Calculations on amorphous Ge19Si11As29Se41 (at.%) with r2SCAN+rVV10 (remark: a learned potential made the glass; this method failed its lab check; its conductivities tend to be low) yield a k_AF (T = 300 K) of 0.165 W/mK and a coefficient of thermal diffusivity at room temperature of 0.119 mm²/s.
With r2SCAN+rVV10, we obtain for amorphous Si<sub>23.8</sub>Ca<sub>18.7</sub>O<sub>39.6</sub>N<sub>17.8</sub> (remark: a learned potential made the glass; this method failed its lab check; its conductivities tend to be low) a k_AF (T = 300 K) of 0.909 W/mK and a coefficient of thermal diffusivity at room temperature of 0.433 mm²/s.
Calculations on amorphous Zr40Hf39Al21 oxynitride with 7% N with r2SCAN+rVV10 (remark: a learned potential made the glass; this method failed its lab check; its conductivities tend to be low) yield a k_AF (T = 300 K) of 0.935 W/mK and a coefficient of thermal diffusivity at room temperature of 0.371 mm²/s.
Calculations on amorphous ZrO2–TiO2–La2O3–SrO (46.3 mol% ZrO2, 28.2 mol% TiO2, 13 mol% La2O3, 12.4 mol% SrO) with r2SCAN+rVV10 (remark: a learned potential made the glass; this method failed its lab check; its conductivities tend to be low) yield a k_AF (T = 300 K) of 0.836 W/mK and a coefficient of thermal diffusivity at room temperature of 0.360 mm²/s.
With r2SCAN+rVV10, we obtain for amorphous Hf95Nb5 oxide (remark: a learned potential made the glass; this method failed its lab check; its conductivities tend to be low) a k_AF (T = 300 K) of 0.887 W/mK and a coefficient of thermal diffusivity at room temperature of 0.343 mm²/s.
Calculations on amorphous Ge28As28Te23Se21 (at.%) with r2SCAN+rVV10 (remark: a learned potential made the glass; this method failed its lab check; its conductivities tend to be low) yield a k_AF (T = 300 K) of 0.150 W/mK and a coefficient of thermal diffusivity at room temperature of 0.111 mm²/s.
Calculations on amorphous ZnO–SnO2–SiO2 (53 mol% ZnO, 30 mol% SnO2, 17 mol% SiO2) with r2SCAN+rVV10 (remark: a learned potential made the glass; this method failed its lab check; its conductivities tend to be low) yield a k_AF (T = 300 K) of 0.732 W/mK and a coefficient of thermal diffusivity at room temperature of 0.290 mm²/s.
Calculations on amorphous SiO2–MgO (61 mol% SiO2, 39 mol% MgO) with r2SCAN+rVV10 (remark: a learned potential made the glass; this method failed its lab check; its conductivities tend to be low) yield a k_AF (T = 300 K) of 1.02 W/mK and a coefficient of thermal diffusivity at room temperature of 0.492 mm²/s.